DFT results

DFT (PBEsol) predicts that RbSrAs (P4/nmm) has a unit cell volume of 230.9 Å³, a number of atoms in the cell of 6 and a volume per atom of 38.49 Å³. r2SCAN meta-GGA predicts that Ga<sub>5</sub>P<sub>2</sub>AsSb<sub>2</sub> (R3m) has a unit cell volume (hexagonal axes, 30 atoms) of 722.0 Å³ and a volume per atom of 24.07 Å³. DFT (PBE) predicts that ZnMgO<sub>2</sub> (Pmn2<sub>1</sub>) has a unit cell volume of 98.21 Å³ and a number of atoms in the cell of 8. SOGGA predicts that Mn6CN2 (P-31m) has a unit cell volume (Z = 1) of 83.47 Å³.